Calculated properties

DFT-r2SCAN run on orthorhombic Ti3GeO (Cmcm, #63), spin-orbit: if heavy finished: intrinsic (phonon-limited) resistivity along the easy transport direction at 300 K = 37.32 micro-ohm cm, electrical resistivity anisotropy ratio (max/min) = 2.28, r2SCAN Ziman electron-phonon resistivity at 77 K, SOC-corrected where applicable = 4.37 micro-ohm cm, (1/ρ)(dρ/dT) of the phonon-limited resistivity at 300 K in r2SCAN with any SOC correction = 0.411 % per K, Drude momentum relaxation time of electrons at 300 K in r2SCAN, with any spin-orbit coupling correction included = 12.0 fs, plasma energy ħω_p calculated with r2SCAN, including any SOC shift = 2.92 eV
DFT-PBEsol run on cubic Fe5Co3 (Im-3m, #229) finished: intrinsic (phonon-limited) resistivity along the easy transport direction at 300 K = 2.77 micro-ohm cm, mean spin polarization of the phonon-limited electrical conductivity = 89 %, magnitude of the average transport spin polarization (electron–phonon scattering only) = 89 %, maximum current spin polarization in any direction (electron–phonon scattering only) = 89 %
DFT-r2SCAN run on CrB-type YGe (Cmcm, #63) finished: intrinsic (phonon-limited) resistivity along the easy transport direction at 300 K = 13.93 micro-ohm cm